Task: estimate the DFT-r2SCAN result for orthorhombic perovskite bismuth indate (space group #33).
Answer: ρ 8.73 g/cm^3, energy above the convex hull of competing phases 29 meV per atom and atomization energy per atom 4.18 eV atom⁻¹

Task: estimate the MACE-MPA-0 (machine-learned potential) result for Pb2SeTe (space group P3m1).
Answer: C11 29.12 GPa, C12 34.58 GPa, C13 11.54 GPa, C33 45.71 GPa and C44 6.29 GPa

Task: estimate the r2SCAN+U result for NbVO₄ (niobium vanadium oxide) (space group #35).
Answer: electron effective mass 1.00 m_0

Q: What does DFT-HSE06 give for O₈OsS₂Tl (space group #12)?
A: The computed bandgap is 2.24 eV.

Q: What does DFT-HSE06 give for Sc5Rh (space group C2/m)?
A: The cell volume per atom is 22.3 Å³ per atom.

Q: What does DFT-r2SCAN give for Cr₃Sn₂Se₈ (chromium tin selenide) (space group #12)?
A: The cell volume per atom is 23.7 Å³ per atom.

Q: What does r2SCAN with HSE06 band edges give for a native Tl interstitial (Tlᵢ) in CdN₃O₆Tl (space group #146)?
A: The no-phonon line energy for hole trapping by the defect in charge state 0 is 2.51 eV, the lattice reorganization energy λ (h⁺ capture, initial q = 0) is 1.17 eV, the average phonon energy for hole capture in charge state 0 is 85 meV, the photoluminescence peak energy for radiative recombination of a valence-band hole with the defect in charge state 0 is 1.34 eV and the emission FWHM at 300 K for hole capture in charge state 0 is 0.77 eV.

Task: estimate the the RPA on formation and cohesion (on r2SCAN's orbitals) result for ScPtAs (space group F-43m).
Answer: atomisation energy per atom within the random phase approximation (RPA) 5.27 eV atom⁻¹

Task: estimate the PET-OMat-S (machine-learned potential) result for Hf₃VO₈ (hafnium vanadium oxide) (space group #166).
Answer: C44 179.3 GPa, νH 0.291, longitudinal acoustic velocity (polycrystalline average) 6.548 km/s, aggregate shear-wave velocity VS 3.557 km/s and Debye characteristic temperature from elastic data 539.4 K

Task: estimate the DFT-r2SCAN result for Ca3MoO6 (space group R-3).
Answer: second-order elastic constant C11 203 GPa, second-order elastic constant C12 74.4 GPa, second-order elastic constant C13 86.7 GPa, second-order elastic constant C33 161 GPa, second-order elastic constant C44 46.9 GPa and second-order elastic constant C14 -0.5 GPa

Q: What does DFT-r2SCAN give for Sc8OsAg2 (space group C2/m)?
A: The volume-normalised absorption cross-section of a small spherical particle in water over 400–700 nm is 15 μm²/μm³ and the volume-normalised absorption cross-section of a small spherical particle in water over 700–1350 nm is 5.8 μm²/μm³.

Task: estimate the DFT-r2SCAN result for PbZrO₄ (lead zirconium oxide) (space group #88).
Answer: bulk elastic modulus 172 GPa

Task: estimate the r2SCAN+rVV10 result for tetradymite (Bi₂STe₂) (space group #166) (at 600 K).
Answer: 3rd-order/2nd-order force ratio in percent for thermal displacements with classical statistics 26, 100 × τ_4ph⁻¹/τ_total⁻¹ for heat-carrying modes 19 and Wigner coherence term as a percentage of total κL 15

Task: estimate the r2SCAN+U result for Ti5O8 (space group R3) (remark: the magnetic order is undecided).
Answer: maximum magnetic moment on an individual atom 0.68 μ_B, μ_0M_s 0.00 T and E(lowest non-FM order) − E(FM) -3 meV per magnetic atom

Q: What does DFT-r2SCAN give for Cr2RhIr (space group Cmmm)?
A: The number of electrons in occupied 3d states per Cr atom is 4.9, the DOS-weighted average of E − EF over occupied Cr 3d states is -2.01 eV, the number of electrons in occupied 4d states per Rh atom is 8.3, the DOS-weighted average of E − EF over occupied Rh 4d states is -2.86 eV, the number of electrons in occupied 5d states per Ir atom is 8.0 and the DOS-weighted average of E − EF over occupied Ir 5d states is -3.22 eV.

Q: What does r2SCAN + SOC give for tin(IV) sulfide (space group #166)?
A: The intrinsic a-axis conductivity normalised by the relaxation time τ at 900 K is 0.00071 ×10¹⁸ per Ω m s and the σc/τ (undoped, 900 K) is 0.00019 ×10¹⁸ per Ω m s.

Task: estimate the PBEsol+DMFT at 600 K with a fixed double counting, paramagnetic result for Sc₂In₃Ti₆S₁₆ (scandium indium titanium sulfide) (space group #160) (double counting: fixed, bands: pbesol, kelvin: 600).
Answer: Eg (DMFT, paramagnetic) 0.0 eV, DMFT mass enhancement 1.80, electronic specific heat coefficient γ per formula unit from dynamical mean-field theory 131.2 mJ/(mol K²), largest PM-state long-lived site magnetic moment along one axis calculated with DMFT 0.78 μ_B and largest equal-time local moment ⟨m_z²⟩^(1/2) from dynamical mean-field theory (DMFT) 1.62 μ_B

Task: estimate the r2SCAN+rVV10 result for CuSbAs2 (space group I-42d).
Answer: L* (CIELAB colour) 73, a* 0.00, b* coordinate in CIELAB colour space -1 and chroma C* 1

Q: What does DFT-r2SCAN give for the Pd-Zn-Al compound Pd₆ZnAl (space group #123)?
A: The Pd 4d projected DOS at the Fermi level (states/eV per Pd atom) is 0.94, the Zn 3d projected DOS at the Fermi level (states/eV per Zn atom) is 0.016 and the Al 3p projected DOS at the Fermi level (states/eV per Al atom) is 0.13.

Task: estimate the r2SCAN+rVV10 result for the Cs-K-Hg-Bi compound Cs₂K₂HgBi₂ (space group #166).
Answer: E_above_hull 12 meV per atom, atomization energy per atom 1.82 eV atom⁻¹, ρ 4.59 g/cm^3 and ΔHf (incl. SOC) -0.508 eV atom⁻¹

Q: What does DFT-r2SCAN give for SbSO (space group I4/mmm)?
A: The lattice parameter along the a axis is 3.824 Å, the cell parameter along the c axis is 14.34 Å, the ρ is 5.380 g/cm^3, the mean nearest-neighbour (NN) spacing is 2.201 Å, the shortest bond length from O to its first coordination sphere is 2.275 Å and the longest O bond length in the first coordination shell is 2.275 Å.

Q: What does DFT-HSE06 give for a neutral H interstitial in Zr4RhCo (space group I422) (24-atom cell, from the pure elements) (remark: doubtful: it includes the strain energy of another functional's geometry)?
A: The formation enthalpy is -0.90 eV.

Task: estimate the DFT-r2SCAN result for the Ni-Pt-Au compound NiPt₄Au (space group #123).
Answer: mean interband ε″ (800–2500 nm) 57

Task: estimate the DFT-r2SCAN result for CaY2F8 (space group C2/m).
Answer: E_above_hull 64 meV per atom, atomization energy per atom 5.93 eV atom⁻¹ and ρ 4.42 g/cm^3